Calculated properties

formula	symmetry	case	theory	remark	result
antipolar orthorhombic O2Zr	-	S_O, Wyckoff 8c, x = 0.13, y = 0.71, z = 0.37	DD-RSH-CAM	further charges may be stable	ε(4+/2+) − Ev 2.42 eV; Ec − ε(4+/2+) 3.87 eV; ε(2+/0) − Ev 2.59 eV; Ec − ε(2+/0) 3.70 eV
GeHf3O8	P-43m, No. 215	Nb_Hf	DD-RSH-CAM	-	ε(+/0) − Ev 3.59 eV; Ec − ε(+/0) 3.61 eV; ε(0/-) − Ev 5.39 eV; Ec − ε(0/-) 1.81 eV